r2SCAN run on Hf2Zr2CN3 (P3m1) finished: cell parameter a = 3.184 Å, lattice constant c = 10.98 Å, D_calc = 10.23 g/cc, mean nearest-neighbour (NN) spacing = 2.271 Å, minimum first-shell coordination distance d_min of Zr = 2.275 Å, longest Zr–X distance (X = first-shell neighbor) = 2.348 Å
r2SCAN run on V7Cr (I4/mmm) finished: cell parameter a = 4.181 Å, lattice constant c = 11.88 Å, D_calc = 6.536 g/cc, mean nearest-neighbour (NN) spacing = 2.552 Å